LiRh₄In₄Al [C2/m, #12] by a learned potential, on a structure that the potential relaxed and DFT didn't -> V_MLIP (MLIP-relaxed geometry, not DFT-relaxed) 15.64 Å3/atom, MLFF formation energy E_form of the MLFF-optimised structure without DFT re-optimisation -0.561 eV/atom, MLP-predicted formation energy with respect to competing phases for a structure relaxed by the MLP only, without DFT 78 meV/atom